Simulation summary

HfFe6Ge6 (space group P6/mmm) by DFT (r2SCAN) -> C<sub>abs</sub>/V of a small sphere in water (400–700 nm) 11 μm²/μm³, C<sub>abs</sub>/V of a small sphere in water (700–1350 nm) 4.4 μm²/μm³
Ag<sub>3</sub>ZnAl<sub>4</sub> (space group Immm) by DFT (r2SCAN) -> C<sub>abs</sub>/V of a small sphere in water (400–700 nm) 8.8 μm²/μm³, C<sub>abs</sub>/V of a small sphere in water (700–1350 nm) 3.3 μm²/μm³
Pd<sub>8</sub>AuZn<sub>2</sub> (space group C2/m) by DFT (r2SCAN) -> C<sub>abs</sub>/V of a small sphere in water (400–700 nm) 19 μm²/μm³, C<sub>abs</sub>/V of a small sphere in water (700–1350 nm) 4.0 μm²/μm³
Y<sub>3</sub>Mg<sub>2</sub>Ir<sub>3</sub>Zn (space group Amm2) by DFT (r2SCAN) -> C<sub>abs</sub>/V of a small sphere in water (400–700 nm) 14 μm²/μm³, C<sub>abs</sub>/V of a small sphere in water (700–1350 nm) 4.1 μm²/μm³
IrIn6Sb2 (space group P-62m) by r²SCAN+rVV10 -> C<sub>abs</sub>/V of a small sphere in water (400–700 nm) 12 μm²/μm³, C<sub>abs</sub>/V of a small sphere in water (700–1350 nm) 3.3 μm²/μm³
Cu<sub>3</sub>ZnTe<sub>4</sub> (space group P-43m) by DFT (r2SCAN) -> C<sub>abs</sub>/V of a small sphere in water (400–700 nm) 28 μm²/μm³, C<sub>abs</sub>/V of a small sphere in water (700–1350 nm) 11 μm²/μm³
Zr2MnFe (space group P4/mmm) by DFT (r2SCAN) -> C<sub>abs</sub>/V of a small sphere in water (400–700 nm) 16 μm²/μm³, C<sub>abs</sub>/V of a small sphere in water (700–1350 nm) 8.0 μm²/μm³
WMo<sub>3</sub>Cr<sub>4</sub> (space group Pmmm) by DFT (r2SCAN) -> C<sub>abs</sub>/V of a small sphere in water (400–700 nm) 8.0 μm²/μm³, C<sub>abs</sub>/V of a small sphere in water (700–1350 nm) 3.2 μm²/μm³
Cu<sub>15</sub>AuZn<sub>4</sub> (space group P4/mmm) by DFT (r2SCAN) -> C<sub>abs</sub>/V of a small sphere in water (400–700 nm) 29 μm²/μm³, C<sub>abs</sub>/V of a small sphere in water (700–1350 nm) 0.76 μm²/μm³
Pd<sub>5</sub>HgAs (space group P4/mmm) by DFT (r2SCAN) -> C<sub>abs</sub>/V of a small sphere in water (400–700 nm) 18 μm²/μm³, C<sub>abs</sub>/V of a small sphere in water (700–1350 nm) 4.8 μm²/μm³
BaPt<sub>2</sub>Sb<sub>2</sub> (space group P4/nmm) by DFT (r2SCAN) -> C<sub>abs</sub>/V of a small sphere in water (400–700 nm) 23 μm²/μm³, C<sub>abs</sub>/V of a small sphere in water (700–1350 nm) 7.7 μm²/μm³
Ba<sub>2</sub>Ru<sub>2</sub>Ge<sub>2</sub>N (space group C2/m) by DFT (r2SCAN) -> C<sub>abs</sub>/V of a small sphere in water (400–700 nm) 16 μm²/μm³, C<sub>abs</sub>/V of a small sphere in water (700–1350 nm) 7.9 μm²/μm³
Ba<sub>2</sub>Ag<sub>4</sub>Zn<sub>3</sub>Al (space group P-4m2) by DFT (r2SCAN) -> C<sub>abs</sub>/V of a small sphere in water (400–700 nm) 23 μm²/μm³, C<sub>abs</sub>/V of a small sphere in water (700–1350 nm) 4.1 μm²/μm³
BaNiZn<sub>3</sub> (space group Pm-3m) by DFT (r2SCAN) -> C<sub>abs</sub>/V of a small sphere in water (400–700 nm) 14 μm²/μm³, C<sub>abs</sub>/V of a small sphere in water (700–1350 nm) 7.3 μm²/μm³
Mg4NiRh5 (space group P4/mmm) by DFT (r2SCAN) -> C<sub>abs</sub>/V of a small sphere in water (400–700 nm) 19 μm²/μm³, C<sub>abs</sub>/V of a small sphere in water (700–1350 nm) 5.0 μm²/μm³
TaAlB<sub>4</sub> (space group Immm) by DFT (r2SCAN) -> C<sub>abs</sub>/V of a small sphere in water (400–700 nm) 15 μm²/μm³, C<sub>abs</sub>/V of a small sphere in water (700–1350 nm) 6.0 μm²/μm³
Mg<sub>3</sub>Ag<sub>2</sub>Sn (space group P4/mmm) by DFT (r2SCAN) -> C<sub>abs</sub>/V of a small sphere in water (400–700 nm) 11 μm²/μm³, C<sub>abs</sub>/V of a small sphere in water (700–1350 nm) 1.7 μm²/μm³
Sr<sub>2</sub>Rh<sub>4</sub>InAs<sub>3</sub> (space group P-4m2) by DFT (r2SCAN) -> C<sub>abs</sub>/V of a small sphere in water (400–700 nm) 25 μm²/μm³, C<sub>abs</sub>/V of a small sphere in water (700–1350 nm) 5.8 μm²/μm³
Cu6AuZn (space group P-6m2) by DFT (r2SCAN) -> C<sub>abs</sub>/V of a small sphere in water (400–700 nm) 23 μm²/μm³, C<sub>abs</sub>/V of a small sphere in water (700–1350 nm) 2.5 μm²/μm³
ZrIn<sub>2</sub> (space group Cmmm) by DFT (r2SCAN) -> C<sub>abs</sub>/V of a small sphere in water (400–700 nm) 12 μm²/μm³, C<sub>abs</sub>/V of a small sphere in water (700–1350 nm) 4.8 μm²/μm³
HoGa<sub>3</sub> (space group P6<sub>3</sub>/mmc) by DFT (r2SCAN) -> C<sub>abs</sub>/V of a small sphere in water (400–700 nm) 9.6 μm²/μm³, C<sub>abs</sub>/V of a small sphere in water (700–1350 nm) 3.0 μm²/μm³
FeRhCu (space group P4/nmm) by DFT (r2SCAN) -> C<sub>abs</sub>/V of a small sphere in water (400–700 nm) 13 μm²/μm³, C<sub>abs</sub>/V of a small sphere in water (700–1350 nm) 3.6 μm²/μm³
W<sub>13</sub>Mo<sub>3</sub> (space group Amm2) by DFT (r2SCAN) -> C<sub>abs</sub>/V of a small sphere in water (400–700 nm) 10 μm²/μm³, C<sub>abs</sub>/V of a small sphere in water (700–1350 nm) 5.5 μm²/μm³
Ba<sub>2</sub>Zn<sub>3</sub>Ga<sub>4</sub>Al (space group P-4m2) by DFT (r2SCAN) -> C<sub>abs</sub>/V of a small sphere in water (400–700 nm) 14 μm²/μm³, C<sub>abs</sub>/V of a small sphere in water (700–1350 nm) 7.0 μm²/μm³
LaYMg<sub>6</sub> (space group R-3m) by DFT (r2SCAN) -> C<sub>abs</sub>/V of a small sphere in water (400–700 nm) 17 μm²/μm³, C<sub>abs</sub>/V of a small sphere in water (700–1350 nm) 5.2 μm²/μm³
Sc<sub>4</sub>RhZn (space group F-43m) by DFT (r2SCAN) -> C<sub>abs</sub>/V of a small sphere in water (400–700 nm) 18 μm²/μm³, C<sub>abs</sub>/V of a small sphere in water (700–1350 nm) 5.2 μm²/μm³
MgZrPt<sub>2</sub> (space group Fm-3m) by DFT (r2SCAN) -> C<sub>abs</sub>/V of a small sphere in water (400–700 nm) 26 μm²/μm³, C<sub>abs</sub>/V of a small sphere in water (700–1350 nm) 4.7 μm²/μm³
BaGdO<sub>3</sub> (space group R-3c) by DFT (r2SCAN) -> C<sub>abs</sub>/V of a small sphere in water (400–700 nm) 18 μm²/μm³, C<sub>abs</sub>/V of a small sphere in water (700–1350 nm) 36 μm²/μm³
MgCuGa<sub>5</sub> (space group P4/mmm) by DFT (r2SCAN) -> C<sub>abs</sub>/V of a small sphere in water (400–700 nm) 5.9 μm²/μm³, C<sub>abs</sub>/V of a small sphere in water (700–1350 nm) 1.7 μm²/μm³
Sc<sub>4</sub>AuSnN<sub>2</sub> (space group P-6m2) by DFT (r2SCAN) -> C<sub>abs</sub>/V of a small sphere in water (400–700 nm) 23 μm²/μm³, C<sub>abs</sub>/V of a small sphere in water (700–1350 nm) 6.8 μm²/μm³
Y<sub>2</sub>Ag<sub>3</sub>SnSe<sub>6</sub> (space group C2/m) by DFT (r2SCAN) -> C<sub>abs</sub>/V of a small sphere in water (400–700 nm) 5.8 μm²/μm³, C<sub>abs</sub>/V of a small sphere in water (700–1350 nm) 4.5 μm²/μm³
BaPdPtGa3 (space group Cmcm) by DFT (r2SCAN) -> C<sub>abs</sub>/V of a small sphere in water (400–700 nm) 19 μm²/μm³, C<sub>abs</sub>/V of a small sphere in water (700–1350 nm) 5.7 μm²/μm³